r2SCAN predicts that PaO2Cl (P-3m1) has an ε∞ (r2SCAN) of 4.67.

r2SCAN gives Cs2HfCl6 (cesium hafnium chloride) (P-3m1) an ε∞ (r2SCAN) of 2.79.

r2SCAN predicts that RbAgSe (P63/mmc) has an ε∞ (r2SCAN) of 6.44.

r2SCAN gives InTiSBr5 (P2/m) an ε∞ (r2SCAN) of 4.56.